Computed values

## Ag₂Au₅Zn [I4/mmm, tetragonal]
DFT-r2SCAN results
reflectance (450 nm): 43 %
reflectance (550 nm): 82 %
reflectance (633 nm): 89 %
reflectance (650 nm): 89 %